C10H12CdN4O4 (space group P-1, triclinic), S substitutional on O, Wyckoff position 2i (0.13, 0.29, 0.89)
functional: r2SCAN+rVV10 with HSE06 band edges
remark: further charges may be stable
(+1/0) charge transition level above the VBM: 1.10 eV
(+1/0) charge transition level below the CBM: 3.83 eV

Pb2RbCs2Cl7 (space group I4/mmm, tetragonal)
functional: r2SCAN shifted to the HSE06 gap + SOC
ordinary refractive index at 589 nm: 2.13
index of refraction along c at a wavelength of 589 nm: 1.96

Ba2TiVO6 (space group I4/mmm)
functional: r2SCAN+U
magnitude of the Ti quadrupole coupling constant: 32.9 MHz
max. NQR freq. (Ti): 7.06 MHz
principal component of the electric field gradient at the vanadium site: 1.54 ×10²¹ V/m²
asymmetry parameter η of the V EFG tensor: 0.00
magnitude of the V quadrupole coupling constant: 1.93 MHz
max. NQR freq. (V): 0.414 MHz

ordered Zr0.5Ti0.5N (space group P4/mmm, tetragonal)
functional: r2SCAN
Raman efficiency of the strongest peak: 0 ×10⁻⁹ per cm per sr
Raman scattering efficiency integrated over the whole spectrum: 0 ×10⁻⁹ per cm per sr

GeS (germanium monosulfide) (space group P63mc, hexagonal)
functional: optB86b-vdW
interlayer slip barrier per unit area: 1.46 meV/Å²
energy barrier for interlayer sliding at the more resistant gap if two exist: 26.68 meV/Å²

ZnPSe2S (space group P-1)
functional: MACE-MPA-0+D3(BJ) (machine-learned potential)
formation enthalpy: -0.38 eV per atom

Na3Li3Mn2C2O14P2 (space group P1, triclinic)
functional: r2SCAN+U
number of 2p electrons per oxygen atom in filled states: 5.0
centroid of the occupied O 2p PDOS (E_VBM = 0): -4.09 eV

Ru4Zr5Mg (space group P4/mmm, tetragonal)
functional: r2SCAN
principal component of the electric field gradient at the magnesium site: 1.61 ×10²¹ V/m²
asymmetry parameter η of the Mg EFG tensor: 0.00
magnitude of the Mg quadrupole coupling constant: 7.76 MHz
max. NQR freq. (Mg): 2.33 MHz

MnV12Si3 (space group Pmmm, orthorhombic)
functional: r2SCAN
elastic tensor component C11: 321 GPa
elastic tensor component C12: 112 GPa
elastic tensor component C13: 117 GPa
elastic tensor component C22: 346 GPa
elastic tensor component C23: 110 GPa
elastic tensor component C33: 317 GPa

glassy ZnO-GeO2-SiO2 (molar ratio 50:30:20)
functional: r2SCAN
remark: a learned potential made the glass
ε(0): 8.64

ThY2Si4 (space group Immm, orthorhombic)
functional: r2SCAN
average Bader volume of Y: 16.6 Å³
average Bader volume of Th: 23.1 Å³
average Bader volume of Si: 22.9 Å³

KAu (potassium auride) (space group Cmcm, orthorhombic)
functional: r2SCAN
computed min. direct gap: 0.354 eV

NbLaCa2O6 (space group Pc, monoclinic), La monovacancy
functional: r2SCAN with HSE06 band edges
(+2/+1) charge transition level below the CBM: 4.01 eV
(+1/0) charge transition level above the VBM: 1.49 eV
(+1/0) charge transition level below the CBM: 3.62 eV

Ag2SnSe2S (space group Cmc21)
functional: r2SCAN
total magnetic moment per atom: 0.00 μ_B/atom

SnPt2Pd6 (space group C2/m, monoclinic)
functional: r2SCAN
density of states at the Fermi energy including spin-orbit interaction: 0.98 per eV per atom

ordered W0.75Mo0.25Si2 (space group Cmmm, orthorhombic)
functional: r2SCAN
volume: 13.4 Å3/atom